DFT results

| formula | symmetry | case | method | result |
|---|---|---|---|---|
| TiRuAl2 | F-43m | (111) biaxial strain, ε_∥ = +2.25%, ε_⊥ = 0 | HSE06 | mean NN distance 2.628 angstrom; minimum first-shell coordination distance d_min of Ti 2.616 angstrom; d_max from Ti to its first coordination shell 2.697 angstrom |
| CaYSeS(11-20) slab | R3m | slab thickness = 7.9 Å | r2SCAN | mean NN distance 2.737 angstrom; distance between the top and bottom atomic planes of the slab 6.334 angstrom; shortest interatomic contact 2.652 angstrom |
| La2TaNb3Au4 | C222 | keeping the La2TaNb3Ir4 lattice | r2SCAN | mean NN distance 2.733 angstrom; avg. NN distance at the Au site (5 neighbors) 2.613 angstrom |
| FeCo2B | - | (010)-cut slab, ~10 Å thick, outermost Co replaced by Ni | PBEsol | mean NN distance 2.011 angstrom; distance between the outermost atomic planes 8.811 angstrom; distance from a substituted site to the nearest host atom in the film 1.960 angstrom |
| HfTaSnTe6 | P3m1 | +3% uniaxial strain along [1-100], other dimensions held | r2SCAN+D3(BJ) | mean NN distance 2.877 angstrom; minimum first-shell coordination distance d_min of Te 2.841 angstrom; d_max from Te to its first coordination shell 2.934 angstrom |
| Zr2Co2Li | Immm | -3% uniaxial strain along [010], other dimensions held | r2SCAN | mean NN distance 2.407 angstrom; minimum first-shell coordination distance d_min of Zr 2.539 angstrom; d_max from Zr to its first coordination shell 3.072 angstrom |
| wurtzite-derived BeSiN2(1 0 0) slab | - | slab thickness = 5.0 Å | HSE06 | mean NN distance 1.618 angstrom; distance between the top and bottom atomic planes of the slab 3.208 angstrom; shortest interatomic contact 1.568 angstrom |
| V4Fe2NiPtSn4 | I-4 | keeping the Nb4Fe2NiPtSn4 lattice | HSE06 | mean NN distance 2.524 angstrom; avg. NN distance at the V site (10 neighbors) 2.842 angstrom |
| ThRuSi3(1 0 0) slab | I4mm | slab thickness = 8.4 Å | r2SCAN | mean NN distance 2.496 angstrom; distance between the top and bottom atomic planes of the slab 6.458 angstrom; shortest interatomic contact 2.290 angstrom |
| Mg4RhCu | I422 | applied [110]–[001] shear of +4.5% | r2SCAN | mean NN distance 2.657 angstrom; minimum first-shell coordination distance d_min of Mg 2.643 angstrom; d_max from Mg to its first coordination shell 3.571 angstrom |
| HfTiHg | P4/nmm | keeping the HfTiAg lattice | r2SCAN | mean NN distance 2.838 angstrom; avg. NN distance at the Hg site (14 neighbors) 3.134 angstrom |
| Na2ScAsS4 | P2/m | keeping the Na2ScSbS4 lattice | r2SCAN | mean NN distance 2.712 angstrom; avg. NN distance at the As site (6 neighbors) 2.637 angstrom |